Calculated properties

r2SCAN meta-GGA run on Rb5AsS4Cl2 in Amm2 finished: r2SCAN band gap before spin-orbit correction = 2.56 eV
r2SCAN meta-GGA run on monoclinic La2Co2Si2C in C2/m (remark: metallic, and in good metals electrons carry most of the heat) finished: K/G = 1.73, longitudinal sound velocity = 5.17 km/s, transverse wave speed cT = 2.96 km/s, mean sound speed = 3.29 km/s, Debye temperature TD = 375 K, glass limit of κ_lat = 0.91 W/m-K
r²SCAN+rVV10 run on monoclinic Y4GaTe2S in P2/m finished: per-atom electron population of the occupied Te(5s) states = 1.6, occupied Te 5s band center relative to the Fermi level = -12.40 eV, per-atom electron population of the occupied Te(5p) states = 4.5, occupied Te 5p band center relative to the Fermi level = -4.01 eV, per-atom electron population of the occupied S(3p) states = 4.7, occupied S 3p band center relative to the Fermi level = -5.13 eV
r2SCAN meta-GGA run on tetragonal HfRh4Zn2Ga in P4/mmm, (101) slab, terminated by a half layer of Zn over Rh finished: direction-averaged surface stress (tensile positive) = 1.5 N/m
r2SCAN meta-GGA run on orthorhombic TiIr2 in Cmmm finished: small-sphere absorption in water over the 400–700 nm range = 6.7 μm²/μm³, small-sphere absorption in water over the 700–1350 nm range = 4.0 μm²/μm³
r²SCAN+rVV10 run on RbKSc2Br8 in R-3 finished: abs(CQ) for K = 0.261 MHz, max. NQR freq. (K) = 0.130 MHz, Vzz at the Sc nucleus = 0.28 ×10²¹ V/m², quadrupole asymmetry parameter for scandium = 0.00, abs(CQ) for Sc = 1.51 MHz, max. NQR freq. (Sc) = 0.323 MHz
optB86b-vdW run on A15 Ti3Ir finished: spin magnetic moment of Ti = 0.00 Bohr magnetons
r²SCAN+U run on CaVO3 in P-1 finished: m*_DOS (electrons) = 1.1 m_0, electron effective density of states (Nc) at 300 K = 3.1e+19 cm⁻³, energy separation to the next conduction band of the same spin = 0.71 eV, mh* = 4.5 m_0, mh* (DOS) = 18 m_0, valence band effective density of states Nv at 300 K = 1.8e+21 cm⁻³
r2SCAN meta-GGA run on Mg6InSn12 in R-3 finished: abs(CQ) for In = 115 MHz, max. NQR freq. (In) = 19.2 MHz
r2SCAN meta-GGA run on orthorhombic ScTi2Sn in Cmcm finished: reflectance at 450 nm = 54 %, reflectance at 550 nm = 55 %, reflectance at 633 nm = 56 %, reflectance at 650 nm = 56 %
r2SCAN meta-GGA run on cristobalite-type PON in I212121 finished: Fröhlich α (electrons) = 1.54, polaron binding energy for electrons = 187 meV, m*_pol (electron) = 1.0 m_0, hole Fröhlich coupling constant = 2.68, binding energy of the hole polaron = 329 meV, effective mass of the hole polaron = 3.8 m_0
r2SCAN meta-GGA run on ZrB12/CdS(000-1) Schottky contact finished: specific interfacial energy = 0.92 J m⁻²
r2SCAN meta-GGA run on hexagonal RhRu7 in P-6m2, at 10 GPa finished: cell length a = 4.157 Å, cell parameter along the c axis = 7.692 Å, density = 11.69 g/cm³, nearest-neighbor distance averaged over all atoms = 2.434 Å, average Ru-site bond length (first coordination sphere) = 2.649 Å
r2SCAN meta-GGA run on CaAuAl4 in Cmcm finished: Au–Al nearest-neighbor distance = 2.52 Å, nearest-neighbour spacing d(Al–Al) = 2.72 Å, Ca–Al nearest-neighbor distance = 2.95 Å
r²SCAN+rVV10 with HSE06 band edges run on InSe(0001) (P63/mmc)/ZnP2(001) junction finished: barrier height for holes going from InSe to ZnP2 = -0.52 eV, barrier height for electrons going from ZnP2 to InSe = -1.52 eV
r²SCAN+rVV10 run on triclinic Sb2S6O21 in P-1, (001) slab, terminated by O over O and S, from the bulk band edges finished: surface ionization energy = 9.16 eV
r2SCAN meta-GGA run on tetragonal Mg2Ir2Zn in P4/mbm finished: Ir spin moment magnitude (with SOC) = 0.22 Bohr magnetons, total spin magnetic moment with spin-orbit coupling = 0.48 μB per formula unit
r²SCAN+rVV10 run on monoclinic CsAgTeS3 in P21/c finished: K/G = 1.80, longitudinal sound velocity = 2.82 km/s, transverse wave speed cT = 1.60 km/s, mean sound speed = 1.78 km/s, Debye temperature TD = 172 K, glass limit of κ_lat = 0.35 W/m-K
r²SCAN+U run on tetragonal MnTa2O6 in P42/mnm (remark: without scattering by spins) finished: r2SCAN+U phonon thermal conductivity in the a direction at 300 K from Boltzmann transport theory = 6.79 W/m-K, κ_lat,b (300 K, BTE, r²SCAN+U) = 6.79 W/m-K, c-axis lattice thermal conductivity at 300 K from the Boltzmann transport equation with r2SCAN+U = 6.20 W/m-K, lattice thermal conductivity along the most conductive direction at 300 K (BTE, r2SCAN+U) = 6.79 W/m-K, average lattice thermal conductivity of the isotopically pure crystal at 300 K (BTE, r2SCAN+U) = 6.60 W/m-K
DFT (PBEsol) run on SrRhZn in P4/nmm finished: bulk modulus = 50 GPa
r²SCAN+rVV10 run on rhombohedral Rb3MnSc3S8 in R-3m finished: effective hole mass parallel to the ab plane = 0.54 m_0, effective mass of holes in the c direction = 12 m_0
r²SCAN with spin–orbit coupling run on chromatite (CaCrO4), p-type carriers finished: thermoelectric power (TEP) at 900 K with doping of 1e+18 per cubic centimetre = 883 uV/K, thermoelectric power (TEP) at 900 K with doping of 1e+19 per cubic centimetre = 685 uV/K, thermoelectric power (TEP) at 900 K with doping of 1e+20 per cubic centimetre = 487 uV/K, thermoelectric power (TEP) at 900 K with doping of 1e+21 per cubic centimetre = 291 uV/K
r2SCAN meta-GGA run on orthorhombic Mn2Al in Cmcm finished: net magnetic moment μ = 0.14 μB/atom
r2SCAN meta-GGA run on SrYF5 in P4/mmm finished: theoretical minimum direct band gap = 7.10 eV
r2SCAN meta-GGA run on cubic ZrFe4Rh in F-43m finished: Zr 4d partial density of states at the Fermi level per eV per Zr atom = 0.66, Fe 3d partial density of states at the Fermi level per eV per Fe atom = 0.63, Rh 4d partial density of states at the Fermi level per eV per Rh atom = 0.76
PBE0 run on L12 FeNi3 finished: cell length a = 3.556 Å [experimental value: a = 3.55 Å (cP4)]
r²SCAN+U run on triclinic La2FeGeO6 in P-1, at 300 K finished: frequency at 50% cumulative lattice thermal conductivity = 76 cm⁻¹, frequency at 90% cumulative lattice thermal conductivity = 463 cm⁻¹
r2SCAN meta-GGA run on CsCu6P2 in P4/mmm finished: cell volume per atom = 17.9 Å^3/atom
DFT (PBEsol) run on CoRh2Se2O2 in Imma finished: D(E) averaged from about 0.4 eV below to about 0.4 eV above EF = 0.679 states/eV per atom
HSE06 with spin–orbit coupling run on InP–Hg0.125Mg0.875S0.6875Te0.3125 heterointerface, coherently strained to (110)-oriented InP finished: barrier height for holes going from InP to Hg0.125Mg0.875S0.6875Te0.3125 = 0.471 eV, theoretical band gap Eg of InP = 1.38 eV, theoretical band gap Eg of Hg0.125Mg0.875S0.6875Te0.3125 = 2.32 eV
r2SCAN meta-GGA run on delta-NbN finished: Fermi-level density of states = 0.43 per eV per atom
r²SCAN+U run on Mg30MnVO32 in P4/mmm finished: shear modulus μ = 131 GPa, elastic modulus (E) = 311 GPa, Poisson's ratio (μ) = 0.19, density = 3.72 g/cm³, bulk modulus of elasticity = 167 GPa, elastic anisotropy (universal index) = 0.12